DFT results

DFT (PBEsol) predicts that KBiHf₂O₆ (Amm2) has a formation energy of -2.8 eV per atom.
rVV10 predicts that Hf₂SnSTeSe₄ (P1) has a formation energy of -0.9 eV per atom.